[PBEsol] Ga₅MoSc₂ (space group I4mm): conventional cell volume = 260.1 Å³, number of atoms in the cell = 16
[r2SCAN] GaCu₃O₆ (space group Pc): conventional cell volume = 189.2 Å³, number of atoms in the cell = 20
[r2SCAN] Au₂Hf (space group I4/mmm): conventional cell volume = 110.1 Å³, number of formula units Z = 2, volume per atom = 18.35 Å³
[r2SCAN+rVV10] Y5Sn2Sb2 (space group Cmce): conventional cell volume (36 atoms) = 1013 Å³